First-principles data

Task: estimate the r²SCAN result for Hf$_{3}$ZrCu$_{2}$ (space group P4mm).
Answer: real relative permittivity (n² − k²) at 633 nm 1.8 and imaginary part of the dielectric function at 633 nm 19

Q: What does OFR2 give for burnt lime (space group Cmcm)?
A: The total energy with respect to the NaCl-type structure is 96.04 meV per atom.

Q: What does r2SCAN+rVV10 give for Cmcm HfGe$_{2}$(021) on top of Pmmn Cu$_{3}$Sn(001)?
A: The work of interfacial separation is 1.52 J m-2, the shortest film–substrate distance is 2.44 Å and the work function of HfGe$_{2}$ minus that of Cu$_{3}$Sn is 0.13 eV.

Task: estimate the r2SCAN+rVV10 result for ZnAs$_{2}$Cl$_{2}$(10-3) (space group P2/m) (remark: may be polar).
Answer: surface energy γ 0.4 J m-2

Task: estimate the r²SCAN result for Ca$_{8}$Rh$_{2}$Cu (space group Cm).
Answer: density of states at the Fermi energy 0.53 per eV per atom

Task: estimate the r²SCAN result for the (31-1) surface of VW2Mo2 (space group C2/m).
Answer: surface energy γ 3.7 J m-2

Q: What does r2SCAN+rVV10 give for Pm-3m HoMg(100) on top of Fm-3m Pb(100), fit 4?
A: The work of interfacial separation is 2.21 J m-2, the shortest film–substrate distance is 3.09 Å and the work function of HoMg minus that of Pb is -0.814 eV.

Task: estimate the r²SCAN result for KLi$_{2}$SbS$_{4}$ (space group I-42m) (+3% shear, axes [110] and [001]) (remark: without LO-TO splitting).
Answer: maximum zone-center phonon frequency (no LO-TO splitting) 385 1/cm

Q: What does r2SCAN+rVV10 give for WMo3S8 (space group P-6m2) (at 600 K)?
A: The wavenumber below which vibrational modes carry 50% of the heat current is 111 1/cm and the wavenumber below which vibrational modes carry 90% of the heat current is 162 1/cm.

Q: What does r²SCAN give for tellurium(IV) oxide (space group C2) ((100) biaxial strain, ε = -3%)?
A: The unit cell dimension a is 7.997 Å, the lattice constant b is 4.519 Å, the c-axis lattice parameter is 5.201 Å, the density ρ is 5.662 g/cm3, the mean nearest-neighbour (NN) spacing is 1.882 Å and the shortest Te–neighbor distance in the first coordination shell is 1.851 Å.
When unstrained TeO2 (P41212) is measured, the density is 5.75 g/cm³.

Task: estimate the r²SCAN result for Pd$_{7}$Ga$_{3}$ (space group C2/m).
Answer: phonon free energy at 50 K 25 meV per atom, phonon free energy at 100 K 21 meV per atom, phonon free energy at 200 K -1 meV per atom, phonon free energy at 298 K -35 meV per atom, phonon free energy at 600 K -181 meV per atom and phonon free energy at 1000 K -435 meV per atom

Q: What does PET-OMAD-S (machine-learned potential) give for MgZnIn (space group C2/m) (remark: without LO-TO splitting)?
A: The maximum zone-center phonon frequency (no LO-TO splitting) is 233 1/cm.